First-principles data

NbRuSb half-Heusler
functional: DFT (r2SCAN)
largest linear electro-optic coefficient: 2.29 pm/V
maximum electro-optic figure of merit n³r: 207 pm/V
largest n³r divided by the dielectric constant along the field: 5.92 pm/V
n: 4.485

Tl3VO4 (space group Imm2)
functional: DFT (r2SCAN)
largest linear electro-optic coefficient: 1.52 pm/V
maximum electro-optic figure of merit n³r: 18.6 pm/V
largest n³r divided by the dielectric constant along the field: 1.39 pm/V

Bi2OSe2 (space group Cmc21)
functional: r²SCAN and r²SCAN+rVV10
largest linear electro-optic coefficient: 11.3 pm/V
maximum electro-optic figure of merit n³r: 414 pm/V
largest n³r divided by the dielectric constant along the field: 13.1 pm/V

ZnIn2Te2Se2 (space group C2)
functional: r²SCAN and r²SCAN+rVV10
largest linear electro-optic coefficient: 6.96 pm/V
maximum electro-optic figure of merit n³r: 166 pm/V
largest n³r divided by the dielectric constant along the field: 14.8 pm/V

low kalsilite (KAlSiO4)
functional: DFT (r2SCAN)
largest linear electro-optic coefficient: 0.88 pm/V
maximum electro-optic figure of merit n³r: 3.16 pm/V
largest n³r divided by the dielectric constant along the field: 0.49 pm/V

Zn2GeTe4 (space group I-42m)
functional: r²SCAN and r²SCAN+rVV10
largest linear electro-optic coefficient: 8.07 pm/V
maximum electro-optic figure of merit n³r: 238 pm/V
largest n³r divided by the dielectric constant along the field: 20.4 pm/V

SnSbBS4 (space group #4)
functional: r²SCAN and r²SCAN+rVV10
largest linear electro-optic coefficient: 11.2 pm/V
maximum electro-optic figure of merit n³r: 180 pm/V
largest n³r divided by the dielectric constant along the field: 6.12 pm/V

WSe2 (space group P-6m2)
functional: r²SCAN and r²SCAN+rVV10
largest linear electro-optic coefficient: 0.23 pm/V
maximum electro-optic figure of merit n³r: 12.7 pm/V
largest n³r divided by the dielectric constant along the field: 0.89 pm/V

NaSr3Be3(BO3)3F4 (space group #160)
functional: DFT (r2SCAN)
largest linear electro-optic coefficient: 0.98 pm/V
maximum electro-optic figure of merit n³r: 3.99 pm/V
largest n³r divided by the dielectric constant along the field: 0.44 pm/V

LaTiTaO6 (space group #5)
functional: DFT (r2SCAN)
largest linear electro-optic coefficient: 1.82 pm/V
maximum electro-optic figure of merit n³r: 19.9 pm/V
largest n³r divided by the dielectric constant along the field: 0.70 pm/V

Y3ScO6 (space group #36)
functional: DFT (r2SCAN)
largest linear electro-optic coefficient: 4.45 pm/V
maximum electro-optic figure of merit n³r: 38.0 pm/V
largest n³r divided by the dielectric constant along the field: 2.12 pm/V